First-principles data

La(CO3)F in P-62m, hexagonal, magnesium substituting for lanthanum (Mg_{La}), in the growth that favours it most by r²SCAN with HSE06 band edges (remark: further charges may be stable; The perfect crystal gains by a distortion that a defect or a carrier set off in another calculation, so it is probably unstable at 0 K, and these numbers are for the undistorted form) => defect formation energy with E_F halfway between the VBM and CBM 0.48 eV
SrLaAuSe2S in Cmcm, orthorhombic, missing sulfur atom (V_{S}), in the growth that favours it most by r²SCAN+rVV10 with HSE06 band edges (remark: further charges may be stable) => defect formation energy with E_F halfway between the VBM and CBM 1.97 eV
BaTb2S4 in Pnma, orthorhombic, interstitial hydrogen atom (H_{i}), in the growth that favours it most by r²SCAN+rVV10 with HSE06 band edges => defect formation energy with E_F halfway between the VBM and CBM 1.24 eV
SrGa2As2 in P2/m, monoclinic, oxygen substituting for arsenic (O_{As}), site 2n at 0.26 0.5 0.53, in the growth that favours it most by r²SCAN with HSE06 band edges (remark: further charges may be stable) => defect formation energy with E_F halfway between the VBM and CBM 2.12 eV
InTe in R3m, rhombohedral, missing tellurium atom (V_{Te}), site 3a at 0 0 0.49, in the growth that favours it most by r²SCAN+rVV10 with HSE06 band edges (remark: further charges may be stable) => defect formation energy with E_F halfway between the VBM and CBM 1.44 eV
NbS3 in P2_1/c, monoclinic, bromine substituting for sulfur (Br_{S}), site 4e at 0.13 0.07 0.92, in the growth that favours it most by r²SCAN+rVV10 with HSE06 band edges => defect formation energy with E_F halfway between the VBM and CBM 1.62 eV
TaOI2 in C2/m, monoclinic, missing tantalum atom (V_{Ta}), in equilibrium with the phases into which the crystal would decompose by r²SCAN+rVV10 with HSE06 band edges (remark: further charges may be stable) => defect formation energy with E_F halfway between the VBM and CBM 4.60 eV
SrSi7P10 in P1, triclinic, interstitial hydrogen atom (H_{i}), in the growth that favours it most by r²SCAN with HSE06 band edges => defect formation energy with E_F halfway between the VBM and CBM 0.57 eV
CsAsSe2 in Pbca, orthorhombic, tin substituting for arsenic (Sn_{As}), in the growth that favours it most by r²SCAN+rVV10 with HSE06 band edges (remark: further charges may be stable) => defect formation energy with E_F halfway between the VBM and CBM 0.74 eV
tetradymite-type Bi2Te2Se in R-3m, F on Te's site, in the growth that favours it most by r²SCAN+rVV10 with HSE06 band edges (remark: further charges may be stable) => defect formation energy with E_F halfway between the VBM and CBM 0.74 eV
HfS3 in P2_1/m, monoclinic, arsenic substituting for sulfur (As_{S}), site 2e at 0.03 0.25 0.83, in the growth that favours it most by r²SCAN+rVV10 with HSE06 band edges => defect formation energy with E_F halfway between the VBM and CBM 1.86 eV
LiTaO2 in P63/mmc, S on O's site, in the growth that favours it most by r²SCAN with HSE06 band edges => defect formation energy with E_F halfway between the VBM and CBM 1.79 eV
InVO4 in Cmcm, orthorhombic, fluorine substituting for oxygen (F_{O}), site 8f at 0 0.25 0.05, in the growth that favours it most by r²SCAN with HSE06 band edges (remark: further charges may be stable) => defect formation energy with E_F halfway between the VBM and CBM 0.08 eV
YScO3 in P6_3cm, hexagonal, nitrogen substituting for oxygen (N_{O}), site 4b at 1/3 2/3 0.25, in the growth that favours it most by r²SCAN with HSE06 band edges => defect formation energy with E_F halfway between the VBM and CBM 1.41 eV
CdGaAsS in R3m, rhombohedral, missing gallium atom (V_{Ga}), in the growth that favours it most by r²SCAN with HSE06 band edges => defect formation energy with E_F halfway between the VBM and CBM 3.26 eV
TlPt2Se3 in P-3m1, trigonal, sulfur substituting for selenium (S_{Se}), in the growth that favours it most by r²SCAN with HSE06 band edges => defect formation energy with E_F halfway between the VBM and CBM 0.08 eV
In2Te3 in I4_1md, tetragonal, interstitial hydrogen atom (H_{i}), in the growth that favours it most by r²SCAN+rVV10 with HSE06 band edges => defect formation energy with E_F halfway between the VBM and CBM 1.67 eV
Ba2MgC6O6N6 in R-3, rhombohedral, missing oxygen atom (V_{O}), in equilibrium with the phases into which the crystal would decompose by r²SCAN with HSE06 band edges (remark: further charges may be stable) => defect formation energy with E_F halfway between the VBM and CBM 2.35 eV
titanite-type CaAlSiO4F, phosphorus substituting for silicon (P_{Si}), in the growth that favours it most by r²SCAN with HSE06 band edges => defect formation energy with E_F halfway between the VBM and CBM 0.31 eV
Na2Cu4S3 in C2/m, monoclinic, zinc substituting for copper (Zn_{Cu}), site 4i at 0.09 0 0.01, in the growth that favours it most by r²SCAN with HSE06 band edges (remark: further charges may be stable) => defect formation energy with E_F halfway between the VBM and CBM 1.16 eV
Mg6TiO8 in Fm-3m, cubic, interstitial hydrogen atom (H_{i}), in the growth that favours it most by r²SCAN with HSE06 band edges => defect formation energy with E_F halfway between the VBM and CBM 0.42 eV
Ba2CaPd3O6 in Fmmm, orthorhombic, cobalt substituting for palladium (Co_{Pd}), site 8g at 0.33 0 0, in the growth that favours it most by r²SCAN with HSE06 band edges (remark: further charges may be stable) => defect formation energy with E_F halfway between the VBM and CBM 0.51 eV
CdSO4·H2O in P2_1/c, monoclinic, fluorine substituting for oxygen (F_{O}), site 4e at 0.28 0.1 0.23, in the growth that favours it most by r²SCAN with HSE06 band edges => defect formation energy with E_F halfway between the VBM and CBM 0.73 eV
CuGaTeS in Cc, monoclinic, fluorine substituting for sulfur (F_{S}), in the growth that favours it most by r²SCAN with HSE06 band edges => defect formation energy with E_F halfway between the VBM and CBM 1.71 eV
Ba3Ca2Si2N6 in C2/c, Ca vacancy, in the growth that favours it most by r²SCAN with HSE06 band edges => defect formation energy with E_F halfway between the VBM and CBM 2.80 eV
HfS2 in P6_3/mmc, hexagonal, oxygen substituting for sulfur (O_{S}), in the growth that favours it most by r²SCAN+rVV10 with HSE06 band edges => defect formation energy with E_F halfway between the VBM and CBM 0.58 eV
ordered Sc0.125Al0.875N in Cm, monoclinic, magnesium substituting for scandium (Mg_{Sc}), in the growth that favours it most by r²SCAN with HSE06 band edges (remark: further charges may be stable) => defect formation energy with E_F halfway between the VBM and CBM -0.67 eV
K6Si2O7 in P2_1/c, monoclinic, arsenic substituting for silicon (As_{Si}), in the growth that favours it most by r²SCAN with HSE06 band edges => defect formation energy with E_F halfway between the VBM and CBM 1.00 eV
Sb2S3 in C2/m, monoclinic, interstitial hydrogen atom (H_{i}), in the growth that favours it most by r²SCAN+rVV10 with HSE06 band edges => defect formation energy with E_F halfway between the VBM and CBM 0.84 eV
AuSbO3 in C2/m, monoclinic, antimony antisite on the gold site (Sb_{Au}), in equilibrium with the phases into which the crystal would decompose by r²SCAN with HSE06 band edges (remark: further charges may be stable; The perfect crystal gains by a distortion that a defect or a carrier set off in another calculation, so it is probably unstable at 0 K, and these numbers are for the undistorted form) => defect formation energy with E_F halfway between the VBM and CBM 3.92 eV
Bi2Si2O7 in C2/m, monoclinic, interstitial hydrogen atom (H_{i}), in the growth that favours it most by r²SCAN with HSE06 band edges (remark: further charges may be stable) => defect formation energy with E_F halfway between the VBM and CBM 0.22 eV
GeAsSe in Pnna, O on Se's site, in the growth that favours it most by r²SCAN+rVV10 with HSE06 band edges (remark: further charges may be stable) => defect formation energy with E_F halfway between the VBM and CBM 0.71 eV